{"compound": "CoCm2(SO4)2(TeO3)2", "space_group": "P-1", "method": "r2SCAN+U", "effective mass of holes at 2° to the a-axis [m₀]": 5.4, "m*_h (15° off [01−1]) [m₀]": 22}
{"compound": "orthorhombic Cd2 Cr1 F8 Na1", "space_group": "Cmmm", "method": "r2SCAN+U", "m*_h,a [m₀]": 18, "hole effective mass along the c axis [m₀]": 29}